Simulation summary

| Crystal | Space group | System | Method | Result |
|---|---|---|---|---|
| hexagonal Ta₅Si₃B | P6₃/mcm | - | r²SCAN | volume 14.5 Å³ per atom |
| tetragonal B₅N₂P₂As | I4̄m2 | -1% uniaxial strain along [001] | HSE06 | lattice constant a 2.996 Å; lattice constant c 21.05 Å; density 3.849 g/cm³; mean distance to the nearest neighbour 1.790 Å; shortest distance from As to its first shell of neighbours 1.970 Å; longest distance from As to its first shell of neighbours 1.970 Å |
| monoclinic ordered W₀.₂₅Mo₀.₇₅ | P2/m | - | EAM (force field) | volume 15.8 Å³ per atom |
| orthorhombic Cs₂Rh₂NiS₄ | Cmme | -1.6% biaxial strain in the (001) plane | HSE06 | volume 25.2 Å³ per atom |